tetragonal Ga2AsP(100) [zincblende (110)]/cubic ZnS(110) interface by r²SCAN+rVV10 (remark: not checked against measurements) => VBM of the film relative to the substrate 1.20 eV, CBM of the film relative to the substrate -0.11 eV
barium strontium gold nitride (BaSrAuN) (space group Cmcm) by r²SCANh => net magnetization 0.00 μB/atom
DyRhSb (space group Pnma) by HSE06 hybrid DFT (remark: 4f levels left out) => calculated VBM–CBM gap 0.00 eV
rhenium ruthenium boride (Re5RuB12) (space group P-62m) by time-dependent r²SCAN => main EELS peak energy (TDDFT) 27.4 eV
In3BN2P2 (space group P-4m2), +1.5% biaxial strain in the (001) plane, other dimensions held by HSE06 hybrid DFT => lowest zone-centre optic mode frequency (negative when imaginary) 78.39 cm^-1
tetragonal BiOI(001)/half-Heusler YNiSb(100) junction by r²SCAN+rVV10 => W_sep 0.67 J m-2, minimum distance across the interface d_min 2.66 Å
potassium barium plutonium oxide (K2BaPu2O7) (space group I4/mmm) by HSE06 hybrid DFT => calculated VBM–CBM gap 2.40 eV
calcium thulium manganese silicide (CaTm3Mn4Si4) (space group P4mm) by r2SCAN meta-GGA (remark: 4f moments left out) => net magnetization 0.00 μB/atom
silver mercury sulfide (AgHgS) (space group C2/m) by r²SCAN+rVV10 => electron effective mass along an axis tilted 10 degrees from [10−1] 0.15 m₀, effective electron mass in the b direction 0.57 m₀, electron effective mass along an axis tilted 5 degrees from [101] 0.99 m₀
Sc5Co4Ge (space group P4/mmm) by DFT (PBEsol) => B_0 114 GPa
C12H17NO4 (space group C2/c) by r²SCAN+rVV10 => elastic tensor component C46 -1.2 GPa
LaPbO2Cl (space group I4mm) by DFT (PBEsol) => lowest zone-centre optic mode frequency (negative when imaginary) 83.63 cm^-1, mean electronic dielectric constant ε_∞ 4.902, direction-averaged n(0) 2.214, birefringence n_∥ − n_⊥ relative to the optic axis -0.077
intermetallic PdPt2Cu2 (space group Cmmm) by r2SCAN meta-GGA => partial DOS of Pd 4d states at E_F per eV and Pd atom 0.58, partial DOS of Pt 5d states at E_F per eV and Pt atom 0.95, partial DOS of Cu 3d states at E_F per eV and Cu atom 0.33
calcium scandium iridium oxide (CaScIrO6) (space group P-31c) by r2SCAN meta-GGA => zz component of the Ca electric-field-gradient tensor in its principal axis system -0.38 ×10²¹ V/m², quadrupole asymmetry parameter for calcium 0.00, abs(C_Q) for Ca 0.377 MHz, highest ν_NQR(Ca) 0.081 MHz, zz component of the Sc electric-field-gradient tensor in its principal axis system 1.52 ×10²¹ V/m², quadrupole asymmetry parameter for scandium 0.00
Ga2GeS4 (space group Cccm) by r2SCAN meta-GGA => volumetric mass density 3.83 g cm⁻³
strontium cobalt iron oxide (Sr8CoFe7O24) (space group Pm-3m) by r²SCAN+U => calculated VBM–CBM gap 0.00 eV